Simulation summary

formula	space group	case	theory	result
ZnO (zinc oxide)	-	-1% uniaxial deformation along [11̄00]	r2SCAN	strain energy per atom 0.435 meV per atom; applied uniaxial stress (σ > 0 for tension) -1.170 GPa
triclinic niobium trisulfide	-	-0.8% biaxial strain parallel to (001)	r²SCAN+D3(BJ)	strain energy per atom 1.503 meV per atom; half-trace of the in-plane stress tensor (compression negative) -1.436 GPa
Cd₂Zn₃Te₅	I4̄m2	sheared by +1.2% between the [100] and [001] axes	bond-order (force field)	strain energy per atom 0.379 meV per atom; shear stress τ 0.340 GPa
Mo₂AlN	P6₃/mmc	-1% biaxial strain parallel to (112̄0)	PET-OMat-S (machine-learned potential)	strain energy per atom 2.670 meV per atom; half-trace of the in-plane stress tensor (compression negative) -3.114 GPa